First-principles data

Task: estimate the AMSET without the carriers' screening of phonons (r²SCAN's bands fitted to HSE06's, with spin-orbit coupling) result for KBaBiUO7 (Imma) (temperature: 900, bands: hse06, carriers: electrons, doping: 19).
Answer: thermoelectric power from AMSET for 10¹⁹ electrons/cm³ at 900 K -606 μV K⁻¹, AMSET power factor at 900 K and optimal electron doping 4.0 μW/(cm K²), maximum n-type power factor along the best axis at 900 K (AMSET) 11.7 μW/(cm K²), AMSET n-type PF_best/PF_worst at 900 K and the optimal doping for the best axis 123.9 and maximum n-type thermoelectric figure of merit at 900 K for an assumed κ_L 0.32